At the r2SCAN+rVV10 level, fcc Co(111) on orthorhombic NbB(001) shows a work of separation of 4.34 J/m², a shortest distance across of 2.09 Å and a contact potential of 1.68 eV. At the r2SCAN+rVV10 level, Fm-3m Mg2Ge(110) on F-43m CdSe(110) shows a work of separation of 1.43 J/m², a shortest distance across of 2.62 Å and an interface dipole of -0.346 eV. According to r2SCAN+rVV10, R-3m NaHF2(11-20) on P63mc InN(10-10) has a work of separation of 0.66 J/m², a shortest distance across of 2.20 Å and an interface dipole of -1.22 eV. According to r2SCAN+rVV10, Fm-3m LaSe(100) on P42/mnm Bi2MgO6(100) (remark: this method failed a lab check: work of separation) has a work of separation of 4.32 J/m². According to r2SCAN+rVV10, Co(0001) deposited on YAlO3(001) (orthorhombic perovskite structure) (remark: this method failed a lab check: a work of adhesion's change between two substrates) has a work of separation of 1.56 J/m², a work of adhesion (at most twice the metal's surface energy) of 1.56 J/m² and a contact angle of 113 degrees. At the r2SCAN+rVV10 level, cubic LiBr(100) on tetragonal ThOS(001) shows a work of separation of 0.799 J/m², a shortest distance across of 2.41 Å and an interface dipole of -0.827 eV. At the r2SCAN+rVV10 level, cubic Ir(111) on α-GaGeTe(0001) (remark: this method failed a lab check: work of separation) shows a work of separation of 1.20 J/m². According to r2SCAN+rVV10, α-CdP2(100) on cubic BP(110) has a work of separation of 0.978 J/m², a shortest distance across of 2.00 Å and an interface dipole of -1.00 eV. At the r2SCAN+rVV10 level, P-6m2 GaSe(0001) on P63/mmc MoSe2(0001) shows a work of separation of 0.255 J/m², a shortest distance across of 3.66 Å and an interface dipole of -0.0339 eV. At the r2SCAN+rVV10 level, P63/mcm Hf5Si3(10-10) on I41/amd YSi2(001) shows a work of separation of 3.56 J/m², a shortest distance across of 2.28 Å and a contact potential of -0.56 eV. At the r2SCAN+rVV10 level, Im-3m Li(110) on P63/mmc Tl(0001) shows a work of separation of 1.15 J/m², a shortest distance across of 2.73 Å and a contact potential of -0.456 eV. According to r2SCAN+rVV10, P-3m1 HfS2(0001) on Fm-3m PbS(111) has a work of separation of 0.23 J/m², a shortest distance across of 3.14 Å and an interface dipole of 1.07 eV. At the r2SCAN+rVV10 level, D022 NbGa3(001) on tetragonal Cu2ZnGeS4(001) (remark: this method failed a lab check: work of separation) shows a work of separation of 1.70 J/m². At the r2SCAN+rVV10 level, rhombohedral GeSb2Te4(0001) on rhombohedral Bi2Se3(0001) shows a work of separation of 0.32 J/m² and a shortest distance across of 3.77 Å. At the r2SCAN+rVV10 level, Ru(0001) deposited on HfO2(100) (polar orthorhombic hafnia structure) (remark: this method failed a lab check: a work of adhesion's change between two substrates) shows a work of separation of 1.76 J/m², a work of adhesion (at most twice the metal's surface energy) of 1.76 J/m² and a contact angle of 117 degrees. At the r2SCAN+rVV10 level, Fm-3m NiSi2(110) on Pnma Sb2S3(101) (remark: this method failed a lab check: work of separation) shows a work of separation of 0.47 J/m². At the r2SCAN+rVV10 level, fcc Cu(111) on cubic LaH2(111) shows a work of separation of 2.07 J/m², a shortest distance across of 1.74 Å and a contact potential of 2.17 eV. At the r2SCAN+rVV10 level, cubic HfW2(110) on monoclinic Nb2O5(100) (remark: this method failed a lab check: work of separation) shows a work of separation of 3.25 J/m². According to r2SCAN+rVV10, hexagonal BN(0001) on monoclinic As2Se3(010) has a work of separation of 0.293 J/m², a shortest distance across of 3.21 Å and an interface dipole of -0.228 eV. According to r2SCAN+rVV10, Cr(110) on Nb2C(01−12) (anti-CdI2 structure) has a work of separation of 3.70 J/m², a work of adhesion (at most twice the metal's surface energy) of 3.70 J/m², a contact angle of 80 degrees and a spacing of 1.95 Å. According to r2SCAN+rVV10, tetragonal YSi2(103) on tetragonal CuAl2(211) has a work of separation of 1.89 J/m², a shortest distance across of 2.20 Å and a contact potential of 0.0676 eV. At the r2SCAN+rVV10 level, orthorhombic KAs(001) on tetragonal LuVO4(100) shows a work of separation of 0.607 J/m², a shortest distance across of 2.58 Å and an interface dipole of -2.81 eV. At the r2SCAN+rVV10 level, cubic InP(100) on orthorhombic Rb2P3(111) shows a work of separation of 0.56 J/m², a shortest distance across of 2.68 Å and an interface dipole of 2.07 eV. At the r2SCAN+rVV10 level, tetragonal InGaAs2(100) [zincblende (110)] on monoclinic Ga2O3(100), coincidence cell 2 shows a work of separation of 0.393 J/m², a shortest distance across of 2.43 Å and an interface dipole of -0.336 eV. According to r2SCAN+rVV10, Ag(001) deposited on W-terminated W2B(001) (CuAl2 structure) has a work of separation of 3.14 J/m², a work of adhesion (at most twice the metal's surface energy) of 2.59 J/m², a contact angle of 0 degrees and a spacing of 2.26 Å. At the r2SCAN+rVV10 level, Fm-3m BaSe(100) on P-3m1 Ho2O2Se(0001) shows a work of separation of 0.561 J/m², a shortest distance across of 2.77 Å and an interface dipole of -0.302 eV. At the r2SCAN+rVV10 level, fluorite-type PrH2(111) on rhombohedral As(0001) shows a work of separation of 1.07 J/m², a shortest distance across of 2.77 Å and a contact potential of -1.56 eV. At the r2SCAN+rVV10 level, Fm-3m ZrO2(110) on F-43m BeTe(110) shows a work of separation of 0.79 J/m², a shortest distance across of 1.48 Å and an interface dipole of -0.88 eV. According to r2SCAN+rVV10, monoclinic Bi2O3(010) on monoclinic GdNbO4(010), coincidence cell 2 has a work of separation of 0.527 J/m², a shortest distance across of 2.29 Å and an interface dipole of -0.716 eV. At the r2SCAN+rVV10 level, Ibam SiS2(010) on I41/amd TiO2(112) shows a work of separation of 0.26 J/m², a shortest distance across of 2.95 Å and an interface dipole of -0.50 eV. According to r2SCAN+rVV10, perovskite KMgH3(110) on orthorhombic Sr2Ta2O7(010) has a work of separation of 0.708 J/m², a shortest distance across of 2.35 Å and an interface dipole of 0.563 eV. According to r2SCAN+rVV10, delafossite PtCoO2(0001) on cubic TaC(100), coincidence cell 2 has a work of separation of 4.59 J/m², a shortest distance across of 2.14 Å and a contact potential of 1.78 eV.